First-principles data

Compound	Symmetry	Case	Theory	Softest optical mode frequency at q = 0 (negative if unstable) [cm⁻¹]
B20 PtAl	P213	+3.6% uniaxial strain along [111]	HISS	93.05